First-principles data

K2Zn(CN)4 (Fd-3m) was studied in AM05, where its unit cell volume equals 2023 Å³ and its number of formula units Z equals 8.
Ni3Sr2P4 (P-4m2) was studied in PET-OMat-S (machine-learned potential), where its unit cell volume equals 151.2 Å³ and its number of formula units Z equals 1.
ZrCoCsF7 (Cmcm) was studied in PBE+U, where its unit cell volume equals 626.8 Å³, its number of atoms in the cell equals 40 and its volume per atom equals 15.67 Å³.
Within PBEsol, Ag8Rb2Te3Se3 (Pmm2) is found to have a unit cell volume of 402.1 Å³ and a number of atoms in the cell of 16.
Ti2ZnO (P63/mmc) was studied in PBE, where its unit cell volume (Z = 2) equals 105.1 Å³.
Within BLYP, Nb2Tl4S11 (P-1) (remark: it relaxed far from the starting structure) is found to have a unit cell volume of 1115 Å³, a number of formula units Z of 2 and a volume per atom of 32.80 Å³.
rhombohedral Sb (R-3m) was studied in PET-OMat-S (machine-learned potential), where its unit cell volume (hexagonal axes) equals 192.1 Å³ and its number of atoms in the cell equals 6.
Cs2NaCmAt6 (Fm-3m) was studied in r2SCAN+rVV10, where its unit cell volume (40 atoms) equals 1965 Å³.
Within optB86b-vdW, BaKB5O9 (P21/c) is found to have a unit cell volume of 786.6 Å³ and a number of formula units Z of 4.
Within r2SCAN+D3(BJ), C7H5Br2NO2 (P-1) is found to have a unit cell volume of 409.4 Å³ and a number of atoms in the cell of 34.
Within GFN1-xTB (tight binding), wurtzite AlAs is found to have a unit cell volume (4 atoms) of 86.76 Å³ and a volume per atom of 21.69 Å³.
SnCu2F6 (P-31m) was studied in SevenNet-0 (machine-learned potential), where its unit cell volume equals 119.7 Å³ and its number of atoms in the cell equals 9.
zinc blende InN was studied in rev-vdW-DF2, where its unit cell volume equals 126.8 Å³ and its number of formula units Z equals 4.
ScAuS2 (R-3m) was studied in HSE06, where its unit cell volume (hexagonal axes, Z = 3) equals 275.9 Å³.
LiGe2P3 (Imm2) was studied in PBEsol, where its unit cell volume equals 241.9 Å³ and its number of atoms in the cell equals 12.
Within r2SCAN, Sr2Au5Zn2 (P4/mmm) is found to have a unit cell volume of 194.5 Å³ and a number of atoms in the cell of 9.
Within r2SCAN+rVV10, RbPF6 (R-3) is found to have a unit cell volume (hexagonal axes) of 324.2 Å³, a number of formula units Z of 3 and a volume per atom of 13.51 Å³.
Fe3Mn2Ge (P63/mmc) was studied in r2SCAN, where its unit cell volume (12 atoms) equals 158.9 Å³.
AlSb(BO3)2 (C2) was studied in HSE06, where its unit cell volume equals 272.4 Å³ and its number of formula units Z equals 2.
In2CoSi2 (C2/m) was studied in PBEsol, where its unit cell volume (Z = 4) equals 339.6 Å³ and its volume per atom equals 16.98 Å³.
Al3InN4 (Cm) was studied in PBEsol, where its unit cell volume (16 atoms) equals 186.1 Å³.
Zn4TeSSe2 (Cm) was studied in r2SCAN, where its unit cell volume equals 745.2 Å³, its number of formula units Z equals 4 and its volume per atom equals 23.29 Å³.
Within revTPSS, cubic BaF2 is found to have a unit cell volume (12 atoms) of 239.2 Å³.
KCNS (Pbcm) was studied in LAK, where its unit cell volume equals 326.3 Å³ and its number of formula units Z equals 4.